DFT results

iron(III) tantalate (FeTaO4) in I41md by r2SCAN+U → cell volume (24 atoms) 267.4 Å³
SnZnO2 in C2/m by PBEsol → cell volume 207.0 Å³, number of atoms in the cell 16
orthorhombic perovskite calcium titanate by r²SCAN → cell volume 224.3 Å³, number of formula units Z 4
tetradymite-type Bi2Te2Se in R-3m by rev-vdW-DF2 → cell volume (hexagonal axes, Z = 3) 493.9 Å³
La4FeCo3Si4 in I-42m by PBEsol → cell volume (24 atoms) 457.3 Å³
PtNiAgAl3 in P4mm by LDA → cell volume (Z = 1) 82.01 Å³
BaMgAu2Zn in C2 by SevenNet-l3i5 (machine-learned potential) → cell volume 754.7 Å³, number of atoms in the cell 30, volume per atom 25.16 Å³
Sr2ZrNbO6 in P4/mmm by SevenNet-0 (machine-learned potential) → cell volume (10 atoms) 142.6 Å³
Ga6PAs4Sb in Pmm2 by PBEsol → cell volume 277.6 Å³, number of atoms in the cell 12
Sr6AgPt in P3 by PBEsol → cell volume (Z = 3) 1028 Å³
EuGaSi in P-6m2 by r²SCAN → cell volume 66.24 Å³, number of atoms in the cell 3
CrB-type scandium monosilicide by RPBE → cell volume 148.6 Å³, number of formula units Z 4
ScPdCu4 in F-43m by r²SCAN → cell volume 321.6 Å³, number of atoms in the cell 24
SrZn4O5 in Amm2 by HSE06 → cell volume 256.0 Å³, number of formula units Z 2
Ag2Bi2WO7 in Cc by optB86b-vdW → cell volume (Z = 4) 700.3 Å³, volume per atom 14.59 Å³
Y3IrAgAuIn3 in P-6 by r²SCAN → cell volume (Z = 1) 200.9 Å³
CaCuICl2 in P-3m1 by r2SCAN+rVV10 → cell volume 271.1 Å³, number of atoms in the cell 10
ordered GaP0.875As0.125 in Cm by PBEsol → cell volume 655.8 Å³, number of atoms in the cell 32
yttrium niobate (YNbO4) in P-4m2 by LDA → cell volume 65.83 Å³, number of formula units Z 1
In2Al3P3As2 in R3m by PBEsol → cell volume (hexagonal axes) 699.2 Å³, number of formula units Z 3
Ba2PbTiO6 in R-3m by r²SCAN → cell volume (hexagonal axes, 60 atoms) 849.0 Å³
Cs2SnSiO4 in P-3m1 by MACE-MPA-0 (machine-learned potential) → cell volume 135.0 Å³, number of formula units Z 1
CuHgSI in Pmc21 by r2SCAN+D4 → cell volume 412.0 Å³, number of atoms in the cell 16, volume per atom 25.75 Å³
Sc2HfN3 in Immm by PBEsol → cell volume 134.2 Å³, number of formula units Z 2, volume per atom 11.18 Å³
ordered SnSe0.5S1.5 in P-3m1 by PBE+D3(BJ) → cell volume (12 atoms) 280.2 Å³
CaY2F8 in C2/m by HSE06 → cell volume (Z = 2) 348.2 Å³
In3AlAs3Sb in Pm by r²SCAN → cell volume 228.8 Å³, number of formula units Z 1, volume per atom 28.60 Å³
PbMn2O6 in P-31m by SOGGA (remark: not the ground state) → cell volume (9 atoms) 96.50 Å³, volume per atom 10.72 Å³
CaScTaNbO3N3 in R3 by HSE06 → cell volume (hexagonal axes, 30 atoms) 360.9 Å³, volume per atom 12.03 Å³
MgRu2O6 in P42/mnm by r2SCAN+U → cell volume (Z = 2) 191.7 Å³
magnesium oxide (MgO) in Fm-3m by PBE → cell volume 76.60 Å³, number of atoms in the cell 8
Ga4B9N9S4 in P3m1 by r2SCAN+rVV10 → cell volume (52 atoms) 696.8 Å³